{"compound": "K2Mn5Sn3", "space_group": "I4/mmm, #139", "method": "PBE", "remark": "another spin order may be lower", "magnetic moment per formula unit [μB]": 11.73}
{"compound": "Ga2TeSe2", "space_group": "I4_1md, #109", "method": "r²SCAN", "net magnetic moment [μB/formula unit]": 0.00}
{"compound": "Ti3NbSi3", "space_group": "Pm-3m, #221", "method": "r²SCAN", "magnetic moment [μB/formula unit]": 0.00}
{"compound": "Ni6Zn5Al", "space_group": "P2/m, #10", "method": "r²SCAN", "total spin moment [μB/formula unit]": 0.00}